Calculated properties

compound; symmetry; functional; cohesive energy with spin-orbit coupling [eV/atom]
PtC4N2H16Cl6; Immm, orthorhombic; r²SCAN+rVV10; 3.60
cis-Pt(NH3)2Cl2; -; r²SCAN+rVV10; 3.47
LaTaN3; C2/m, monoclinic; DFT-r2SCAN; 6.49
CuCoHfS4; Imma, orthorhombic; DFT-r2SCAN; 4.73